Calculated properties

Q: What does r2SCAN meta-GGA give for CaAgAu in Pnma?
A: The D(EF) with spin-orbit interaction is 0.36 per eV per atom.

Q: What does r²SCAN+rVV10 give for the (10-10) surface of Fe3Al2Si in P63/mmc (8.3 Å film) (remark: doubtful: it includes the strain energy of another functional's geometry)?
A: The surface formation energy is 2.17 J m-2.

Q: What does r²SCAN+rVV10 give for NbTe3 in Cmcm?
A: The Nb 4d projected DOS at the Fermi level (states/eV per Nb atom) is 0.51, the Te 5s projected DOS at the Fermi level (states/eV per Te atom) is 0.017 and the Te 5p projected DOS at the Fermi level (states/eV per Te atom) is 0.35.

Q: What does r2SCAN meta-GGA give for K₃LiCu₂F₉ (potassium lithium copper fluoride) in P3̄m1?
A: The average Bader charge of K is 0.89 e, the average Bader charge of Li is 0.92 e, the average Bader charge of Cu is 1.59 e and the average Bader charge of F is -0.75 e.

Task: estimate the r2SCAN meta-GGA result for Y3PtAu2 in P4/mmm.
Answer: atomic volume 22.4 A^3/atom

Q: What does r²SCAN+rVV10 give for P4N4Cl8 in P42/n?
A: The in-plane (ab) hole effective mass is 20 m0 and the effective mass of holes in the c direction is 35 m0.

Task: estimate the DFT (PBEsol) result for Y2RuNi3 in R-3m.
Answer: bulk elastic modulus 146 GPa

Task: estimate the r2SCAN meta-GGA result for the Cr-Rh-Ir compound CrRhIr in I4mm.
Answer: Im ε_inter at ħω = 0.5 eV 125, Im ε_inter at ħω = 0.75 eV 86, Im ε_inter at ħω = 1 eV 70, Im ε_inter at ħω = 1.25 eV 61, Im ε_inter at ħω = 1.5 eV 50 and Im ε_inter at ħω = 2 eV 37